Simulation summary

orthorhombic Ba₃PdAu₃ [No. 44]; r2SCAN meta-GGA; N(EF): 0.50 per eV per atom
La6As3P2S [C2/m]; r2SCAN+rVV10; N(EF): 0.20 per eV per atom
monoclinic Zr₅Bi₂ [No. 15]; r2SCAN meta-GGA; N(EF): 0.89 per eV per atom
orthorhombic RbRhUS₃ [No. 63]; r2SCAN meta-GGA; N(EF): 0.33 per eV per atom
orthorhombic La₃AuGe₃ [No. 44]; r2SCAN meta-GGA; N(EF): 0.40 per eV per atom
η-Nb3Fe3N [Fd-3m]; r2SCAN meta-GGA; N(EF): 0.43 per eV per atom
tetragonal Hf₅Co₄In [No. 123]; r2SCAN meta-GGA; N(EF): 0.49 per eV per atom
orthorhombic Mg₅Ga₆ [No. 65]; r2SCAN meta-GGA; N(EF): 0.26 per eV per atom
triclinic Ag₄Au₂Ga [No. 2]; r2SCAN meta-GGA; N(EF): 0.29 per eV per atom
tetragonal Ba₂Rh₃PtSn₄ [No. 115]; r2SCAN meta-GGA; N(EF): 0.70 per eV per atom
Y3RuZn2 [Cmmm]; r2SCAN meta-GGA; N(EF): 0.61 per eV per atom
Ca2PdPtGe4 [Amm2]; r2SCAN meta-GGA; N(EF): 0.29 per eV per atom
orthorhombic Y₆CuZn₅ [No. 71]; r2SCAN meta-GGA; N(EF): 0.82 per eV per atom
cubic NbFe [No. 221]; r2SCAN meta-GGA; N(EF): 0.84 per eV per atom
tetragonal BaLaAu₂ [No. 123]; r2SCAN meta-GGA; N(EF): 0.92 per eV per atom
tetragonal Mg₃Pd₁₂Bi [No. 123]; r2SCAN meta-GGA; N(EF): 0.72 per eV per atom
La4Sb2PTe [P2/m]; r2SCAN+rVV10; N(EF): 0.28 per eV per atom
LaPd2Ge2 [P4/nmm]; r2SCAN meta-GGA; N(EF): 0.54 per eV per atom
tetragonal Ca₂AgAl₇ [No. 99]; r2SCAN meta-GGA; N(EF): 0.23 per eV per atom
orthorhombic La₄AuGe [No. 62]; r2SCAN meta-GGA; N(EF): 0.68 per eV per atom
monoclinic Ta₁₀W [No. 12]; r2SCAN meta-GGA; N(EF): 1.10 per eV per atom
monoclinic Ag₆Au₅ [No. 12]; r2SCAN meta-GGA; N(EF): 0.26 per eV per atom
rhombohedral La₇PtBr₁₂ [No. 148]; r2SCAN+rVV10; N(EF): 0.24 per eV per atom
tetragonal La₆CoIrIn₂ [No. 139]; r2SCAN meta-GGA; N(EF): 0.97 per eV per atom